Compound & Space group & Method & Lowest Γ-point phonon frequency excluding acoustic modes (imaginary reported as negative) [cm⁻¹] \\
\hline
InCu$_2$Au & P$\bar{3}$m1, #164 & PET-OMAD-S (machine-learned potential) & 58.79 \\